## AlBiSe in P21/m
r2SCAN+D3(BJ) results
volume of the conventional unit cell (6 atoms): 179.2 Å³
volume per atom: 29.87 Å³

## In₂Pd₃Sb in Cmcm
DFT (r2SCAN) results
volume of the conventional unit cell (24 atoms): 485.3 Å³